Task: estimate the r2SCAN result for TiMnIr2 (space group Fm-3m) (elements: metals).
Answer: energy cost of the most favourable interchange of two atoms of different species 0.59 eV

Task: estimate the r2SCAN result for CoSi4 (space group No. 139).
Answer: energy cost of the most favourable interchange of two atoms of different species 2.99 eV

Task: estimate the r2SCAN result for Au2Mg9Sr (space group No. 141).
Answer: energy cost of the most favourable interchange of two atoms of different species 0.58 eV